Computed values

Crystal & Space group & System & Theory & Remark & Effective mass of electrons [m_0] \\
\hline
Mg7PbS4Se2Te2 & I4mm & - & DFT (PBEsol) & - & 0.37 \\
triclinic RbCaFe$_{2}$Br$_{8}$ & P$\bar{1}$ & - & r2SCAN+U+rVV10 & - & 50.00 \\
monoclinic Hg$_{2}$ZnCd$_{7}$S$_{4}$Se$_{6}$ & Cm & - & DFT (r2SCAN) & - & 0.08 \\
rhombohedral B$_{5}$AlN$_{4}$P$_{2}$ & R3 & +1% biaxial strain in the (0001) plane & hybrid DFT (HSE06) & - & 0.72 \\
monoclinic Ba$_{2}$HgO$_{2}$Br$_{2}$ & C2/m & - & MN15-L & - & 0.54 \\
monoclinic C$_{12}$H$_{16}$O$_{3}$S & P2$_{1}$ & - & r2SCAN+rVV10 & - & 5.30 \\
hexagonal RbY$_{2}$InS$_{4}$ & P$\bar{6}$m2 & - & DFT (PBEsol) & - & 0.75 \\
trigonal RbNaZn$_{2}$P$_{2}$ & P$\bar{3}$m1 & - & DFT (r2SCAN) & doubtful & 0.18 \\
Rb2CuIrCl6 & P-3m1 & - & r2SCAN+rVV10 & - & 1.30 \\
hexagonal NaLiB$_{2}$C$_{2}$ & P$\bar{6}$m2 & +3% uniaxial strain along [0001], other dimensions held & MS2 & - & 1.11 \\
orthorhombic K$_{2}$Li$_{2}$ZrTe$_{4}$ & C222 & - & DFT (r2SCAN) & - & 1.06 \\
NaAgTlPO4 & I-4 & on the lattice of KNaTlPO4 & DFT (r2SCAN) & - & 0.66 \\
trigonal InSbSSe$_{2}$ & P3m1 & -1% uniaxial strain along [11-20] & r2SCAN+D3(BJ) & - & 0.18 \\
tetragonal SrMg$_{5}$N$_{2}$Sb$_{2}$ & I4/mmm & - & MGGAC & - & 0.17 \\
hexagonal SrAs & P$\bar{6}$2m & - & r2SCAN+rVV10 & - & 0.23 \\
trigonal Cd$_{6}$S$_{3}$SeTe$_{2}$ & P3m1 & - & hybrid DFT (HSE06) & - & 0.13 \\
monoclinic Al$_{2}$In$_{2}$SnO$_{8}$ & C2/m & - & DFT (PBEsol) & - & 0.29 \\
rhombohedral KSbTe$_{2}$S$_{6}$ & R3 & - & r2SCAN+rVV10 & - & 0.52 \\
C12H19NO6 & P21 & - & r2SCAN+rVV10 & - & 5.60 \\
orthorhombic LiYb$_{4}$AuO$_{8}$ & Cmmm & - & DFT (r2SCAN) & - & 25.00 \\
SnBi4S7 & Cm & - & WC & - & 0.27 \\
BeAg2SnTe2S2 & C2 & - & DFT (r2SCAN) & doubtful & 0.15 \\
Rb2KPuO5 & Immm & - & DFT (r2SCAN) & - & 5.50 \\
monoclinic Cs$_{2}$RbRuO$_{4}$ & C2 & - & DFT (r2SCAN) & - & 6.10 \\
LiAg4Cl5 & I4/m & - & DFT (PBEsol) & - & 0.29 \\
orthorhombic Ba$_{2}$CdAs$_{2}$ & Cmc2$_{1}$ & - & r2SCAN+rVV10 & - & 0.19 \\
tetragonal Pb$_{4}$Zr$_{3}$O$_{10}$ & I4/mmm & - & DFT (r2SCAN) & - & 0.42 \\
monoclinic AgCdInS$_{3}$ & Cm & - & r2SCAN+rVV10 & - & 0.14 \\
monoclinic K$_{3}$YAc$_{2}$S$_{6}$ & C2/m & - & r2SCAN+rVV10 & - & 0.61 \\
orthorhombic BaSe$_{3}$ & P2$_{1}$2$_{1}$2 & - & r2SCAN+rVV10 & - & 0.32 \\
BaCe2CoN4 & Cmcm & - & DFT (r2SCAN) & - & 11.00 \\
trigonal ordered ZnSe$_{0.75}$Te$_{0.25}$ & P3m1 & - & PBEsol+D3(BJ) & - & 0.08 \\